Simulation summary

Ba3Ir [Cmmm] | r2SCAN+rVV10 | cohesive energy of the solid 3.69 eV atom⁻¹ | crystal density 5.15 g/cc